formula; space group; method; ρλ along the worst axis [×10⁻¹⁶ Ω m²]
AgTiB; R3m; r2SCAN; 78.1